Crystal & Symmetry & Method & Band gap of the r2SCAN starting point for G0W0 [eV] \\
\hline
LiYbAlF₆ & #163 & derived from DFT (r2SCAN) & 0.24 \\